First-principles data

At the r²SCAN level, VInPF6 (space group P3) (remark: doubtful: two programs disagree under PBEsol) shows a mean nearest-neighbour distance of 1.850 angstrom, an a-axis lattice constant of 5.767 angstrom, a c-axis length of 6.531 angstrom and an average of the 3 shortest interatomic distances from the P site of 1.626 angstrom.

At the r²SCAN level, InAlO3 (indium aluminum oxide) (space group R-3, no. 148) shows a density-of-states mass of conduction electrons of 0.31 m0, an effective DOS N_c (T = 300 K) of 4.3e+18 per cm³, an energy offset of the second conduction band from the first of 3.16 eV, a hole effective mass m_h* of 2.8 m0, a m*_DOS,h of 10 m0 and an effective density of states in the valence band at 300 K of 8.2e+20 per cm³.

At the PET-MAD-S 1.6 (machine-learned potential) level, SrMgPd2Hg intermetallic (space group I-4m2, no. 119) (lattice fixed to that of SrMgPd2Zn) shows an elastic modulus C44 of 20.85 GPa, a Poisson's ratio (Voigt–Reuss–Hill average) of 0.398, a polycrystalline longitudinal sound velocity of 3.716 km s⁻¹, a polycrystalline transverse sound velocity of 1.527 km s⁻¹ and an elastic Debye temperature θ_D of 187.3 K.

At the HSE level, CdInBiSe (cadmium indium bismuth selenide) (space group R3m, no. 160) shows a DOS within ~0.4 eV of E_F of 0.055 states/eV per atom.